Ca2Pt3CuSb4 (No. 115), Sb-121 Mossbauer data by r2SCAN meta-GGA -> average isomer shift relative to InSb 0.58 mm/s
FeCoSb6 (C2/m), 121Sb Mössbauer spectrum by r2SCAN meta-GGA -> average isomer shift relative to InSb -0.67 mm/s
Er3Pd8Sb4 (No. 225), Sb-121 Mossbauer data by r2SCAN meta-GGA -> average isomer shift relative to InSb 2.49 mm/s
La2Rh3PdSb4 (No. 115), Sb-121 Mossbauer data by r2SCAN meta-GGA -> average isomer shift relative to InSb 1.71 mm/s
SrNiRhSb2 (P4/nmm), 121Sb Mössbauer spectrum by r2SCAN meta-GGA -> average isomer shift relative to InSb 1.48 mm/s
Ba2Ag3ZnSb4 (No. 115), Sb-121 Mossbauer data by r2SCAN+rVV10 -> average isomer shift relative to InSb -0.20 mm/s
Ca4Sb3 (No. 55), Sb-121 Mossbauer data by r2SCAN+rVV10 -> average isomer shift relative to InSb 1.10 mm/s